First-principles data

We ran r²SCAN on cadmium orthotellurate (Cd$_{3}$TeO$_{6}$) in R$\bar{3}$ and found that its unit cell volume (hexagonal axes, Z = 6) is 812.4 Å³. We ran rVV10 on Ge$_{2}$PtSe$_{3}$S$_{3}$ in Cm and found that its unit cell volume is 392.4 Å³ and its number of atoms in the cell is 18. We ran BLYP on W$_{2}$Nb$_{2}$Si$_{3}$Ge in Pmm2 (remark: doubtful: it relaxed to a cell whose proportions differ from the given one's by over 8%) and found that its unit cell volume is 134.1 Å³ and its number of atoms in the cell is 8. When sodium selenate (Na$_{2}$SeO$_{4}$) in Cmcm is calculated with r²SCAN, the unit cell volume (28 atoms) is 382.0 Å³ and the volume per atom is 13.64 Å³.